Computed values

crystal & symmetry & method & result \\
\hline
ZrSI & Cmcm & r²SCAN+rVV10 & unit cell volume (Z = 4) 361.1 Å³ \\
NaOH·H2O & Pbca & r²SCAN+rVV10 & unit cell volume (Z = 8) 408.5 Å³ \\